DFT results

r2SCAN gives Al3Ta5 (Cmmm, no. 65) an average Bader volume per Ta atom of 19.1 Å3.
r2SCAN gives AlF5Ge (Immm, no. 71) an electron effective mass along a of 0.61 m0, an electron mass parallel to the b-axis of 0.80 m0 and an electron effective mass m_e* along the c direction of 6.2 m0.
r2SCAN gives GaLaMg2Pt (I4mm, no. 107) an unscreened Drude plasma energy of 5.03 eV, a lowest of the three principal unscreened plasma energies of 4.46 eV, a lowest plasmon frequency of 11.23 eV, a localized surface plasmon resonance quality factor −ε_1/ε_2 at 633 nm of 0.74, a total solar absorptance of an opaque surface of 34 % and a T_vis of a 10 nm film of 30 %.
HLE17 gives AlGa2P2Sb (P3m1, no. 156) (remark: doubtful: the gap is so narrow that the bands may be crossed or inverted) a theoretical lowest direct bandgap of 0.092 eV.
r2SCAN gives La3RuTl (P63/m) a hyperbolic spectral bandwidth Δ(ħω) of 0.00 eV and an average imaginary part of the interband relative permittivity (800–2500 nm) of 48.
r2SCAN+D4 gives ordered Ta0.5Nb0.5S2 (Pmmn, no. 59) an E_exf per unit area of 17.7 meV Å⁻² and a non-dispersion part of the exfoliation energy of 4.83 meV Å⁻².
r2SCAN+rVV10 gives single-layer phosphorene/TaN(100) (remark: the sheet didn't stay whole) an interlayer spacing at the contact of 2.50 Å, a contact work function of 3.11 eV and a ΔE_vac on adding the sheet of 1.22 eV.
r2SCAN predicts that AlHfPtRh (I-4m2, no. 119) has a reflectivity for light of wavelength 450 nm of 52 %, a reflectivity for light of wavelength 550 nm of 56 %, a reflectivity for light of wavelength 633 nm of 53 % and a reflectivity for light of wavelength 650 nm of 53 %.
r2SCAN+rVV10 predicts that AuInTe2 (P-1, no. 2) has an average volume per atom of 31.8 Å^3/atom.
SevenNet-l3i5 (machine-learned potential) predicts that B2Fe5Ga (I4/mcm, no. 140) (remark: without LO-TO splitting) has a highest Γ-point phonon frequency of 541 cm-1.
r2SCAN+rVV10 predicts that Ag2SeBr5 (Cmcm) has a position of the reflectivity dip of 520 nm and a reflectivity at the dip wavelength of 26 %.
r2SCAN predicts that Ge2MgMn2Sc (P4mm, no. 99) has a bulk elastic modulus of 80 GPa.
r2SCAN gives Ag2S6SnV3 (P-62m, no. 189) an Ag 4d partial density of states at the Fermi level per eV per Ag atom of 0.17, a Sn 5s partial density of states at the Fermi level per eV per Sn atom of 0.038, a Sn 5p partial density of states at the Fermi level per eV per Sn atom of 1.56, a V 3d partial density of states at the Fermi level per eV per V atom of 1.15 and a S 3p partial density of states at the Fermi level per eV per S atom of 0.14.
HSE06 gives CsMnTe2 (C2/m, no. 12) a theoretical E_gap of 0.34 eV.
r2SCAN+rVV10 predicts that Se4SnTe (P2/m, no. 10) has a stiffness matrix element C44 of 9.0 GPa, a stiffness matrix element C55 of 7.6 GPa, a stiffness matrix element C66 of 27.2 GPa, a stiffness matrix element C15 of 3.0 GPa, a stiffness matrix element C25 of -3.0 GPa and a stiffness matrix element C35 of -0.2 GPa.
LDA predicts that NiTiZr (I4mm, no. 107) has a density of electronic states g(E) within roughly 0.2 eV on either side of the Fermi level of 1.177 states/eV per atom and a mean Fermi velocity ⟨v_F⟩ of 2.320 10⁵ m/s.
r2SCAN gives COTi2 (R3m, no. 160) a bulk elastic modulus of 238 GPa.
r2SCAN+SOC gives Li4MnS8Sc3 (R-3m, no. 166) a spin-only magnetisation of 0.17 T.
r2SCAN predicts that Al2FeMgRh4 (P4/mmm, no. 123) has a mean Bader charge on magnesium atoms of 1.61 e, a mean Bader charge on iron atoms of 0.73 e, a mean Bader charge on rhodium atoms of -1.55 e and a mean Bader charge on aluminum atoms of 1.92 e.
HSEsol predicts that InAl3SbAs3 (Pm) has a theoretical lowest direct bandgap of 1.280 eV.
HSE06+SOC gives the junction between GaAsSb (87.5% Sb) and Al0.0625Ga0.9375As0.4375Sb0.5625 grown on GaAs0.4375Sb0.5625(001) an E_c(second layer) - E_c(first layer) of -0.210 eV, an E_v(first layer) - E_v(second layer) of 0.329 eV, a theoretical E_g(first layer) of 0.642 eV and a theoretical E_g(second layer) of 0.762 eV.
r2SCAN predicts that TaNi3 in contact with ZnO(000-1) has a specific interfacial energy of 0.31 J/m^2.
r2SCAN+rVV10 gives P63/mmc Ti3AlC2(0001) on F-43m GaAs(111)B a shortest interatomic distance across the interface of 2.50 Å and an interface dipole potential of -0.437 eV.
r2SCAN+SOC gives AgInGeS4 (I-4) a spin splitting ΔE_VB of 0.00 meV and a conduction band spin-splitting energy of 0.00 meV.
r2SCAN gives Sc3HfPt4 (Pmmm) a reflectivity for light of wavelength 450 nm of 13 %, a reflectivity for light of wavelength 550 nm of 52 %, a reflectivity for light of wavelength 633 nm of 62 % and a reflectivity for light of wavelength 650 nm of 63 %.
r2SCAN gives the (01-18) facet of AsSc4Se3 (R-3m, no. 166) a surface energy of 0.55 J/m^2.
r2SCAN+rVV10 gives BaNpCl6 (R-3) an electron effective mass of 31.00 m0.
r2SCAN predicts that Ir5PtRh4 (C2/m, no. 12) has a total DOS at the Fermi energy calculated with SOC of 1.06 per eV per atom and an atomization energy per atom with SOC of 5.84 eV per atom.
r2SCAN gives Bi4Pd2Pt (R-3m, no. 166) a bulk elastic modulus of 94 GPa.
HSE06 gives Cu5W (R32, no. 155) an average volume per atom of 12.7 Å^3/atom.
r2SCAN predicts that ordered Hf0.25Zr0.75Sb (P3m1, no. 156) has an average Bader volume per Hf atom of 16.2 Å3, an average Bader volume per Zr atom of 16.3 Å3 and an average Bader volume per Sb atom of 33.3 Å3.
r2SCAN predicts that Ni has a stiffness matrix element C11 of 314 GPa, a stiffness matrix element C12 of 173 GPa and a stiffness matrix element C44 of 148 GPa. In the lab, Ni (Fm-3m) shows a C11 of 246.5 GPa (cubic, single crystal, 298 K), a C12 of 150 GPa (fcc, single crystal) and a C44 of 124.7 GPa (single crystal, 293 K, adiabatic).